Crystal, Space group, Functional, Result
C12H8O3, "P-1, no. 2", r²SCAN+rVV10, effective hole mass along a direction tilted 17° from the normal to the a–b plane 1.7 m_e; hole effective mass m_h* at 16° from [010] 6.8 m_e
CdCa4F10, "R-3m, no. 166", r2SCAN, m_h* (ab plane) 5.9 m_e
K2PtP2, Cmcm, r²SCAN+rVV10, "c-axis hole mass m_h,c 0.14 m_e; hole effective mass along [010] 17 m_e; effective mass of holes in the a direction 35 m_e"
Li8ZrO6, R-3, r2SCAN, "m_h* (ab plane) 4.2 m_e; c-axis hole mass m_h,c 2.0 m_e"
Cr3(P2O7)2, P-1, r²SCAN+U, hole effective mass m_h* at 4° from [010] 22 m_e
Zn3Cs2SiP4, "C222, no. 21", r2SCAN, "c-axis hole mass m_h,c 0.56 m_e; effective mass of holes in the a direction 0.61 m_e; hole effective mass along [010] 3.3 m_e"
Pu2NpLi3Te6, "C2/m, no. 12", r²SCAN+rVV10, hole effective mass along [010] 0.45 m_e; m* of holes at 2° from the a-axis 0.54 m_e; effective hole mass along a direction tilted 2° from the normal to the a–b plane 2.4 m_e
BiCa2Ba2SbS, "I4mm, no. 107", r²SCAN+rVV10, "m_h* (ab plane) 0.39 m_e; c-axis hole mass m_h,c 0.68 m_e"
Zn2YCsCl8, "R-3, no. 148", r²SCAN+rVV10, m_h* (ab plane) 5.8 m_e
AcHTe, P-6m2, r²SCAN+rVV10, "m_h* (ab plane) 1.2 m_e; c-axis hole mass m_h,c 1.3 m_e"
GaLiNa2P2, "Cmce, no. 64", r2SCAN, "c-axis hole mass m_h,c 0.52 m_e; effective mass of holes in the a direction 0.56 m_e; hole effective mass along [010] 3.0 m_e"
WBeZn2N4, "Pmn21, no. 31", r2SCAN, "effective mass of holes in the a direction 0.72 m_e; hole effective mass along [010] 1.4 m_e; c-axis hole mass m_h,c 1.8 m_e"
C26H48N2O4, P-1, r²SCAN+rVV10, hole effective mass m_h* at 15° from [010] 12 m_e
CrMn4F10, "R-3m, no. 166", r²SCAN+U, m_h* (ab plane) 3.2 m_e
PuHfO3, Pnma, r2SCAN, "c-axis hole mass m_h,c 7.1 m_e; effective mass of holes in the a direction 12 m_e"
AlFeMgO4, "P4122, no. 91", r²SCAN+U, "m_h* (ab plane) 12 m_e; c-axis hole mass m_h,c 3.5 m_e"
Ba(OH)2·H2O, Pmc21, r²SCAN+rVV10, "c-axis hole mass m_h,c 1.3 m_e; effective mass of holes in the a direction 1.9 m_e"
Ti2Ba5N6, "P-1, no. 2", r2SCAN, hole effective mass at 24° from the normal to the bc plane 2.9 m_e; hole effective mass m_h* at 33° from [010] 3.9 m_e; effective hole mass along a direction tilted 30° from the normal to the a–b plane 6.1 m_e
C15H13N3OS2, "P-1, no. 2", r²SCAN+rVV10, effective mass of holes at an angle of 3° to [111] 3.4 m_e; effective mass of holes at an angle of 23° to [1−11] 9.5 m_e
ZnEuB5O10, "P21/c, no. 14", r2SCAN, hole effective mass along [010] 7.7 m_e; hole effective mass at 10° from the normal to the bc plane 14 m_e; m* of holes at 10° from the c-axis 24 m_e
La5O4(TeO3)2Cl3, C2/m, r2SCAN, hole effective mass along [010] 1.3 m_e; m* of holes at 3° from the a-axis 8.8 m_e
AuAgSe, "Cc, no. 9", r²SCAN+rVV10, hole effective mass along [010] 0.67 m_e; effective mass of holes at an angle of 15° to [101] 1.1 m_e; m* of holes at 21° from the c-axis 1.4 m_e
Cd2Rb2CsCl7, "I4/mmm, no. 139", r²SCAN+rVV10, "m_h* (ab plane) 1.3 m_e; c-axis hole mass m_h,c 22 m_e"
CoMn2O6, C2/m, r²SCAN+U+rVV10, effective mass of holes at an angle of 17° to [101] 2.1 m_e; hole effective mass along [010] 4.2 m_e; effective mass of holes at an angle of 24° to [10−1] 7.0 m_e